{"formula": "gamma-Ta2Ba4O9", "sg": "P6_3/m", "xc": "r²SCAN", "magnetic moment [μB/formula unit]": 0.00}
{"formula": "InAuMgS3", "sg": "R3m", "xc": "HSEsol", "magnetic moment [μB/formula unit]": 0.00}
{"formula": "FeLi3Se2I2", "sg": "P-4m2", "xc": "HSE", "magnetic moment [μB/formula unit]": 0.00}
{"formula": "neodymium metaborate (NdB3O6)", "sg": "C2/c", "xc": "HSE12", "remark": "other calculations of this phase find no net moment", "magnetic moment [μB/formula unit]": 3.0}
{"formula": "Rh3NiGa2", "sg": "P-3m1", "xc": "GGA-PBEsol", "magnetic moment [μB/formula unit]": 0.89}
{"formula": "MoIn2O6", "sg": "P4_2/mnm", "xc": "r²SCAN", "magnetic moment [μB/formula unit]": 0.00}
{"formula": "Tc2NiO8", "sg": "P-3m1", "xc": "r²SCAN+U+rVV10", "remark": "the magnetic order is undecided", "magnetic moment [μB/formula unit]": 2.00}
{"formula": "Ti4TaGe3", "sg": "I4/mcm", "xc": "r²SCAN", "magnetic moment [μB/formula unit]": 0.00}